CoPtNi₃Al₅ (I4mm, No. 107)
functional: r²SCAN
cell volume (Z = 4): 487.6 Å³

Sr₆Ca₂YO₉ (R3̄, No. 148)
functional: r²SCAN+rVV10
cell volume (hexagonal axes): 848.3 Å³
number of formula units Z: 3